Q: What does LDA give for V2B [I4/mcm] (at 5 GPa)?
A: The computed band gap E_g is 0.00 eV.

Q: What does HSE06 give for the strontium calcium hydride Sr₆CaH₁₂ [R3̄, no. 148]?
A: The computed band gap E_g is 0.00 eV.

Task: estimate the HSE06 result for VPaSiO₆ [P312, no. 149].
Answer: computed band gap E_g 2.76 eV

Task: estimate the r2SCAN+rVV10 result for the calcium lead selenide CaPbSe₂ [R3̄m, no. 166].
Answer: computed band gap E_g 1.43 eV

Task: estimate the HSE06 result for the lanthanum telluride LaTe₂ [P2₁/c, no. 14] (remark: doubtful: so small a gap may close between the k-points).
Answer: computed band gap E_g 0.06 eV

Task: estimate the HSE06 result for the lanthanum gallium hydride LaGaH₆ [R3̄m, no. 166].
Answer: computed band gap E_g 0.36 eV

Q: What does r2SCAN+SOC give for the (001) surface of RbMnO4 [Pnma] (11.4 Å film)?
A: The computed band gap E_g is 2.44 eV.

Q: What does HISS+SOC give for Cd2TiO4 [C2/m]?
A: The computed band gap E_g is 4.34 eV.

Task: estimate the HSE06+D3(BJ) result for Ga₄TeSe₂S [Pm, no. 6].
Answer: computed band gap E_g 1.44 eV

Q: What does PBEsol give for the W-Ru-Ni compound WRu₂Ni [P4/mmm, no. 123]?
A: The computed band gap E_g is 0.00 eV.

Q: What does HISS give for the (100) surface plane of silver mercury aluminum sulfide AgHg₂AlS₄ [I4̄2m, no. 121] (8.6 Å film)?
A: The computed band gap E_g is 2.93 eV.

Task: estimate the r²SCAN result for the lead hafnium oxide Pb₃HfO₈ [P4̄2₁m, no. 113].
Answer: computed band gap E_g 0.50 eV

Task: estimate the r²SCAN result for LaAu3Sn [Cmcm].
Answer: computed band gap E_g 0.00 eV

Task: estimate the HSE06 result for the yttrium palladium antimonide YPd₅Sb [P4/mmm, no. 123].
Answer: computed band gap E_g 0.00 eV

Task: estimate the LDA result for C₃H₇NO₂ [P1̄, no. 2].
Answer: computed band gap E_g 5.36 eV

Q: What does LDA give for the Mg-La-Sn compound MgLaSn [P4/nmm, no. 129]?
A: The computed band gap E_g is 0.00 eV.

Task: estimate the r²SCAN result for the Nb-Ru-Al compound Nb₃Ru₄Al [P4/mmm, no. 123].
Answer: computed band gap E_g 0.00 eV

Task: estimate the HSE06 result for LaAu2GaSn [P4/nmm].
Answer: computed band gap E_g 0.00 eV

Task: estimate the BEEF-vdW result for HCoO2 [R-3m].
Answer: computed band gap E_g 1.02 eV

Q: What does r2SCAN+U give for the thallium copper zirconium fluoride TlCuZrF₇ [Cmcm, no. 63]?
A: The computed band gap E_g is 2.76 eV.

Task: estimate the revTPSS result for the Mo-Ru compound MoRu₅ [Cmmm, no. 65] (at 3 GPa).
Answer: computed band gap E_g 0.00 eV

Q: What does LDA give for the scandium copper rhodium silicide Sc₂CuRh₃Si₄ [C222, no. 21]?
A: The computed band gap E_g is 0.00 eV.

Task: estimate the HSE06 result for the lithium lanthanum ruthenium oxide LiLa₂RuO₆ [P2₁/c, no. 14].
Answer: computed band gap E_g 2.27 eV

Q: What does PBEsol give for Hg₄ZnSe₂Te₃ [I4̄m2, no. 119] (+1% biaxial strain in the (001) plane)?
A: The computed band gap E_g is 0.00 eV.

Q: What does r²SCAN give for CaK₂IBr₃ [Cm, no. 8]?
A: The computed band gap E_g is 4.20 eV.

Task: estimate the PBEsol result for the Au-Ag-Bi-In compound Au₃AgBi₂In₂ [Cm, no. 8].
Answer: computed band gap E_g 0.00 eV

Q: What does HSE06 give for the magnesium molybdenum nitride MgMoN₂ [R3̄m, no. 166]?
A: The computed band gap E_g is 0.00 eV.

Q: What does r²SCAN give for the Ca-Ag-Zn compound CaAgZn₅ [Pnma, no. 62]?
A: The computed band gap E_g is 0.00 eV.

Q: What does r2SCAN+rVV10 give for N₈H₂₂P₆O₁₈ [P1̄, no. 2]?
A: The computed band gap E_g is 5.69 eV.

Q: What does r²SCAN give for the cerium silver vanadium oxide CeAgVO₅ [C2/c, no. 15]?
A: The computed band gap E_g is 1.72 eV.

Task: estimate the HISS result for the (110) surface plane of LiSb₃O₄Cl₂ [Amm2, no. 38] (7.5 Å film).
Answer: computed band gap E_g 4.15 eV

Task: estimate the HSE06 result for the manganese nitride Mn₃N₂ [R3̄c, no. 167].
Answer: computed band gap E_g 0.13 eV